ordered Hg0.125Cd0.875Te [No. 216] was studied in AMSET without the carriers' screening of phonons (r²SCAN's bands fitted to HSE06's, with spin-orbit coupling), where its AMSET-calculated hole mobility μh at 600 K equals 22 cm² V⁻¹ s⁻¹, its maximum p-type power factor at 600 K from AMSET equals 10.5 μW/(cm K²), its Seebeck coefficient calculated with AMSET at 600 K and a hole concentration of 10¹⁹ cm⁻³ equals 368 μV/K, its dimensionless figure of merit at 600 K, optimized over hole concentration, for an assumed phonon thermal conductivity equals 0.44, its AMSET hole mobility along the second-best axis at 600 K equals 22 cm² V⁻¹ s⁻¹ and its hole POP scattering rate at 600 K (undoped crystal) equals 135.7 per ps.